DFT results

crystal	symmetry	method	remark	result
rhombohedral CaLa2ZrO6 (calcium lanthanum zirconium oxide)	#146	HSE06+BSE	doubtful	ground-state direct-exciton binding energy 0.923 eV; photon energy of the first optically allowed exciton resonance 5.290 eV; real part of the complex refractive index at 589 nm with excitonic effects 2.108
tetragonal KLiCrO4 (potassium lithium chromium oxide)	#82	HSE06+BSE	-	ground-state direct-exciton binding energy 3.643 eV; photon energy of the first optically allowed exciton resonance 1.466 eV